When ZnCoPdO4 in Imma is calculated with r2SCAN+U, the energy above hull is 53 meV/atom and the density is 6.38 g/cm³. We ran r2SCAN meta-GGA on Ca₄CdO₅ in C2/m, #12 and found that its energy above hull is 0.0 meV/atom, its cohesive energy is 5.20 eV/atom and its density is 4.31 g/cm³. When Rb₂Cd₂PdCl₈ in C2/m, #12 is calculated with r2SCAN+rVV10, the energy above hull is 35 meV/atom, the cohesive energy is 3.02 eV/atom and the density is 3.90 g/cm³. We ran r2SCAN meta-GGA on sodium monogermanide in P2₁/c, #14 and found that its energy above hull is 0.0 meV/atom, its cohesive energy is 2.69 eV/atom and its density is 3.16 g/cm³. Measurements on NaGe (P21/c) find a density of 3.09 g/cm³ (monoclinic). When MgAu₂F₁₂ in C2/c, #15 is calculated with r2SCAN meta-GGA, the energy above hull is 0.0 meV/atom, the cohesive energy is 2.86 eV/atom, the density is 5.51 g/cm³ and the formation energy with spin-orbit coupling is -1.621 eV/atom. When Ca₂TeO₅ in C2/c, #15 is calculated with r2SCAN meta-GGA, the energy above hull is 40 meV/atom, the cohesive energy is 4.92 eV/atom, the density is 4.67 g/cm³ and the formation energy with spin-orbit coupling is -2.330 eV/atom. When CsPaAs2 in R-3m is calculated with r2SCAN+rVV10, the energy above hull is 0.0 meV/atom, the cohesive energy is 4.43 eV/atom, the density is 6.51 g/cm³ and the formation energy with spin-orbit coupling is -1.007 eV/atom. When SnVF₅ in Immm, #71 is calculated with r2SCAN+U, the energy above hull is 74 meV/atom, the density is 3.87 g/cm³ and the formation energy with spin-orbit coupling is -2.782 eV/atom. We ran r2SCAN+rVV10 on C18H26N2O10P2 in P-1 and found that its energy above hull is 146 meV/atom, its cohesive energy is 4.77 eV/atom and its density is 1.60 g/cm³. When barium cadmium diphosphate in P1̄, #2 is calculated with r2SCAN meta-GGA, the energy above hull is 0.0 meV/atom, the cohesive energy is 5.30 eV/atom and the density is 4.70 g/cm³. We ran r2SCAN+rVV10 on C₃H₄Cl₂CuN₂S in P2₁/c, #14 and found that its energy above hull is 258 meV/atom, its cohesive energy is 4.18 eV/atom and its density is 2.40 g/cm³. We ran r2SCAN+rVV10 on C₄H₈Cl₃GaO in P2₁/m, #11 and found that its energy above hull is 76 meV/atom, its cohesive energy is 4.05 eV/atom and its density is 1.96 g/cm³. We ran r2SCAN meta-GGA on ScPuF₆ in Fm3̄m, #225 and found that its energy above hull is 98 meV/atom, its cohesive energy is 5.69 eV/atom, its density is 4.17 g/cm³ and its formation energy with spin-orbit coupling is -4.107 eV/atom. We ran r2SCAN+rVV10 on potassium calcium trichloride in Cmcm, #63 and found that its energy above hull is 0.0 meV/atom, its cohesive energy is 4.05 eV/atom and its density is 2.29 g/cm³. Experimentally, KCaCl3 (chlorocalcite (orthorhombic), Pnma) has a density of 2.16 g/cm³. We ran r2SCAN+U on Cu₂NiO₄ in I4₁/a, #88 and found that its energy above hull is 145 meV/atom and its density is 6.16 g/cm³. When NaTlF₄ in P4/mmm, #123 is calculated with r2SCAN meta-GGA, the energy above hull is 0.0 meV/atom, the cohesive energy is 3.49 eV/atom, the density is 6.51 g/cm³ and the formation energy with spin-orbit coupling is -2.353 eV/atom.